Calculated properties

When dihafnium sulfide (P6_3/mmc, No. 194) (uniaxial strain ε = +2.4% along [11-20]) is calculated with optPBE-vdW, the cell volume per atom is 19.9 Å³/atom.
When fluorine (R-3m, No. 166) (pressure: 1 GPa) is calculated with rVV10 (remark: doubtful: two programs disagree under rVV10), the cell volume per atom is 12.5 Å³/atom.